DFT results

DFT (PBEsol) gives scandium lead germanide (Sc4Pb3Ge5) (#8) a mean distance from Ge to its 8 nearest neighbours of 2.945 Å and a mean distance from Pb to its 8 nearest neighbours of 2.971 Å.